Simulation summary

HSE06 hybrid DFT run on CuMoO4 [Cmmm] (remark: without LO-TO splitting) finished: highest-frequency Γ mode without LO–TO splitting = 828 cm-1
r2SCAN meta-GGA run on Cu3B7O13Cl [F-43c] (remark: has imaginary modes; without LO-TO splitting) finished: highest-frequency Γ mode without LO–TO splitting = 1260 cm-1
DFT (PBEsol) run on RhBa4AsBrCl [P2/m], -1% [010] uniaxial strain (remark: without LO-TO splitting) finished: highest-frequency Γ mode without LO–TO splitting = 155 cm-1
HSE12s run on ZrScN [P-6m2] (remark: without LO-TO splitting) finished: highest-frequency Γ mode without LO–TO splitting = 576 cm-1
r2SCAN+U run on Ti3O5 [P2/c] (remark: without LO-TO splitting) finished: highest-frequency Γ mode without LO–TO splitting = 792 cm-1
r2SCAN meta-GGA run on ScGaB2O6 [R-3] (remark: without LO-TO splitting) finished: highest-frequency Γ mode without LO–TO splitting = 1240 cm-1
DFT (PBEsol) run on ordered Mg0.375Zn0.625S [P3m1] (remark: without LO-TO splitting) finished: highest-frequency Γ mode without LO–TO splitting = 419 cm-1
r2SCAN meta-GGA run on Mg2CuSe3 [P63/mcm] (remark: has imaginary modes; without LO-TO splitting) finished: highest-frequency Γ mode without LO–TO splitting = 260 cm-1
DFT (PBEsol) run on TiSrP2O8 [C2/m] (remark: without LO-TO splitting) finished: highest-frequency Γ mode without LO–TO splitting = 1170 cm-1
DFT (PBEsol) run on dhcp Al, under biaxial strain of +1.5% in the (0001) plane (remark: without LO-TO splitting) finished: highest-frequency Γ mode without LO–TO splitting = 327 cm-1
r2SCAN+U run on Sr2CoB2O6 [C2/m] (remark: without LO-TO splitting) finished: highest-frequency Γ mode without LO–TO splitting = 1257 cm-1
r2SCAN+U run on W2ZnO6 [Cc] (remark: without LO-TO splitting) finished: highest-frequency Γ mode without LO–TO splitting = 878 cm-1